We ran MACE-MPA-0 (machine-learned potential) on hexagonal Au4CuAl5 in P-6m2 (remark: doubtful: it relaxed to a cell whose proportions differ from the given one's by over 8%) and found that its unit cell volume (Z = 1) is 169.4 Å³.
When trigonal ScAlN2 in P3m1 is calculated with DFT-r2SCAN, the unit cell volume is 148.6 Å³, the number of formula units Z is 3 and the volume per atom is 12.38 Å³.
We ran OFR2 on HP-Bi2O3 in P31c and found that its unit cell volume is 310.3 Å³ and its number of formula units Z is 4.
We ran vdW-DF3-opt2 on orthorhombic Cs2CdGe3Se8 in P212121 and found that its unit cell volume is 1715 Å³ and its number of formula units Z is 4.
When Co5O8 in F-43m is calculated with r2SCAN+rVV10, the unit cell volume is 497.7 Å³ and the number of formula units Z is 4.
We ran DFT (LDA) on trigonal AgLi2LaP2 in P-3m1 and found that its unit cell volume is 101.4 Å³ and its number of formula units Z is 1.
When antiperovskite Sr3BiN is calculated with DFT-HSE06, the unit cell volume is 142.2 Å³, the number of formula units Z is 1 and the volume per atom is 28.44 Å³.
When L10 PdHg is calculated with DFT-PBEsol, the unit cell volume (Z = 1) is 34.19 Å³.